{"formula": "InMoO6", "sg": "C2/c, #15", "xc": "r2SCAN+rVV10", "unit-cell volume [Å³]": 533.1, "number of atoms in the cell": 32}
{"formula": "delta-TiH2", "sg": "Fm-3m", "xc": "AM05", "unit-cell volume (12 atoms) [Å³]": 83.64, "volume per atom [Å³]": 6.970}
{"formula": "In2SbAs", "sg": "P-4m2, #115", "xc": "r2SCAN", "unit cell volume [Å³]": 254.7, "number of formula units Z": 2}
{"formula": "barium tin germanide Ba2SnGe", "sg": "Amm2, #38", "xc": "HSE06", "volume of the conventional unit cell [Å³]": 292.4, "number of formula units Z": 2}
{"formula": "TcCCl7", "sg": "C2/m", "xc": "r2SCAN+rVV10", "cell volume V (36 atoms) [Å³]": 847.4}
{"formula": "hcp Ho", "xc": "BLYP", "unit-cell volume [Å³]": 64.58, "number of atoms in the cell": 2, "volume per atom [Å³]": 32.29}
{"formula": "Na2BeGeS4", "sg": "I-4, #82", "xc": "PBEsol", "cell volume (16 atoms) [Å³]": 325.8, "volume per atom [Å³]": 20.36}
{"formula": "Mg3BeSeTe2S", "sg": "Cm, #8", "xc": "PET-OMat-S (machine-learned potential)", "unit cell volume [Å³]": 427.0, "number of formula units Z": 2, "volume per atom [Å³]": 26.69}
{"formula": "2H-InAs", "xc": "PET-MAD-S 1.6 (machine-learned potential)", "unit-cell volume (4 atoms) [Å³]": 113.7}
{"formula": "lead zirconium titanium oxide Pb3ZrTi2O9", "sg": "P4/mmm, #123", "xc": "SevenNet-l3i5 (machine-learned potential)", "conventional cell volume (Z = 1) [Å³]": 200.9}
{"formula": "LiPS2", "sg": "P-3m1, #164", "xc": "MACE-MPA-0 (machine-learned potential)", "unit cell volume (4 atoms) [Å³]": 67.89, "volume per atom [Å³]": 16.97}
{"formula": "Ra5IrBr5", "sg": "C2/m", "xc": "r2SCAN+rVV10", "conventional cell volume (22 atoms) [Å³]": 968.0}
{"formula": "intermetallic ZrRhPtGa", "sg": "I-4m2, #119", "xc": "r2SCAN", "unit cell volume [Å³]": 127.5, "number of atoms in the cell": 8}
{"formula": "Ba3Nb2MoO9", "sg": "P-3m1", "xc": "r2SCAN+U", "cell volume (15 atoms) [Å³]": 208.4}
{"formula": "rubidium cadmium gold sulfide RbCdAuS2", "sg": "Pcca, #54", "xc": "r2SCAN", "cell volume [Å³]": 554.2, "number of atoms in the cell": 20}
{"formula": "zirconium manganese silicide ZrMnSi", "sg": "Pnma, #62", "xc": "r2SCAN", "cell volume (Z = 4) [Å³]": 194.8}
{"formula": "titanium tantalum oxide TiTa3O8", "sg": "P2/m, #10", "xc": "MACE-MPA-0 (machine-learned potential)", "cell volume V [Å³]": 140.6, "number of atoms in the cell": 12}
{"formula": "barium chromium titanium oxide Ba2Cr2Ti4O13", "sg": "C2/m, #12", "xc": "r2SCAN+U", "cell volume [Å³]": 528.8, "number of formula units Z": 2}
{"formula": "Sb2O3", "sg": "P-3m1, #164", "xc": "r2SCAN", "unit cell volume (5 atoms) [Å³]": 70.60, "volume per atom [Å³]": 14.12}
{"formula": "intermetallic VFeRuAl", "sg": "F-43m, #216", "xc": "r2SCAN", "volume of the conventional unit cell [Å³]": 197.8, "number of formula units Z": 4}
{"formula": "ytterbium tantalum oxide YbTaO4", "sg": "P2/c, #13", "xc": "r2SCAN", "cell volume V (Z = 2) [Å³]": 142.7, "volume per atom [Å³]": 11.89}
{"formula": "CaZrAs2", "sg": "R-3m", "xc": "PBE", "cell volume V (hexagonal axes, 12 atoms) [Å³]": 277.9}
{"formula": "BeAg2PbS4", "sg": "I-4", "xc": "PBEsol", "cell volume V (16 atoms) [Å³]": 340.0}
{"formula": "GaIn3B2As6", "sg": "P3m1, #156", "xc": "r2SCAN", "volume of the unit cell (12 atoms) [Å³]": 269.6}
{"formula": "H4B2O4", "sg": "P21/c", "xc": "PBE0", "unit cell volume [Å³]": 440.0, "number of atoms in the cell": 40}
{"formula": "palladium silicide Pd2Si3", "sg": "P6_3/mmc, #194", "xc": "r2SCAN", "unit cell volume [Å³]": 157.4, "number of atoms in the cell": 10, "volume per atom [Å³]": 15.74}
{"formula": "rutile RuO2", "xc": "GFN1-xTB (tight binding)", "unit cell volume (6 atoms) [Å³]": 63.32}
{"formula": "intermetallic RuCu3", "sg": "Pm-3m, #221", "xc": "SCAN+rVV10", "conventional cell volume (4 atoms) [Å³]": 47.61}
{"formula": "intermetallic LaMg2Pt2", "sg": "I4/mmm, #139", "xc": "r2SCAN", "cell volume [Å³]": 211.2, "number of atoms in the cell": 10}
{"formula": "lithium manganese oxide LiMnO2", "sg": "R3m, #160", "xc": "PBE", "remark": "not the ground state", "unit cell volume (hexagonal axes) [Å³]": 115.8, "number of atoms in the cell": 12}
{"formula": "intermetallic NiAu3Al8", "sg": "Pm-3m, #221", "xc": "optB88-vdW", "unit cell volume [Å³]": 216.2, "number of atoms in the cell": 12}
{"formula": "HgAu2ZnGa", "sg": "P3m1", "xc": "PBEsol", "unit cell volume [Å³]": 94.78, "number of formula units Z": 1}